r2SCAN+rVV10 with HSE06 band edges gives cubic CsPbCl<sub>3</sub>(100) on a rock-salt NiO(100) substrate a valence-band offset (CsPbCl<sub>3</sub> minus NiO) of 0.632 eV and a conduction-band offset (CsPbCl<sub>3</sub> minus NiO) of -2.44 eV. r²SCAN gives hafnium diantimonide in P4/nmm, #129 (remark: metallic, and in good metals electrons carry most of the heat) an electronic thermal conductivity from the Wiedemann–Franz law at 300 K of 21 W/(m·K), a ratio of bulk to shear moduli (K/G) of 2.54, a longitudinal wave velocity of 3.84 km/s, a S-wave velocity V<sub>S</sub> of 1.95 km/s, an average acoustic velocity of 2.19 km/s, a Debye temperature of 225 K and a minimum lattice thermal conductivity κ<sub>min</sub> of 0.51 W/(m·K). r2SCAN with HSE06 band edges gives a chromium-on-gallium substitution in SrGa<sub>2</sub>Si<sub>2</sub>O<sub>8</sub> in C2/c, #15 (on the 8f position with (x, y, z) = (0.13, 0.07, 0.88)) a zero-phonon energy for hole capture at a centre of charge 0 of 3.26 eV, a reorganization energy for hole capture by the q = 0 defect of 1.55 eV, a mean energy of the phonons coupled to hole capture by a centre of charge 0 of 80 meV, a classical barrier for nonradiative hole capture in charge state 0 of 0.47 eV, an emission peak energy for radiative hole capture in charge state 0 of 1.71 eV and a 300 K emission peak width (FWHM) for capture of a VBM hole by the 0 charge state of 0.87 eV. r2SCAN+rVV10 gives the tetragonal ZrH<sub>2</sub>(101)/cubic TiN(100) interface a work of separation of 2.05 J m⁻², a shortest interatomic distance across the interface of 1.98 Å and a contact potential difference Φ(ZrH<sub>2</sub>) − Φ(TiN) of 0.922 eV. r2SCAN+rVV10 predicts that amorphous titanium hafnium aluminum oxide (Hf/(Ti+Hf+Al) = 0.27, Al/(Ti+Hf+Al) = 0.18) (remark: a learned potential made the glass; this method failed its lab check; its conductivities tend to be low) has a vibrational thermal conductivity at 100 K in the Allen–Feldman model of 0.428 W/(m·K), a vibrational thermal conductivity at 150 K in the Allen–Feldman model of 0.643 W/(m·K), a vibrational thermal conductivity at 200 K in the Allen–Feldman model of 0.807 W/(m·K), a vibrational thermal conductivity at 250 K in the Allen–Feldman model of 0.929 W/(m·K), a vibrational thermal conductivity at 400 K in the Allen–Feldman model of 1.13 W/(m·K) and a vibrational thermal conductivity at 500 K in the Allen–Feldman model of 1.19 W/(m·K). r2SCAN+rVV10 gives zero-dimensional perovskite Cs<sub>4</sub>SnBr<sub>6</sub> an average Bader volume per Cs atom of 39.0 Å3, an average Bader volume per Sn atom of 23.2 Å3 and an average Bader volume per Br atom of 42.6 Å3. r2SCAN+rVV10 gives Fm-3m Al(100) on Fm-3m Ca(100) a work of separation of 1.70 J m⁻², a shortest interatomic distance across the interface of 3.26 Å and a contact potential difference Φ(Al) − Φ(Ca) of 1.41 eV. r2SCAN+rVV10 gives K<sub>3</sub>AuI in P2<sub>1</sub>/m, #11 an avg. Bader charge (K) of 0.65 e, an avg. Bader charge (Au) of -1.02 e and an avg. Bader charge (I) of -0.93 e.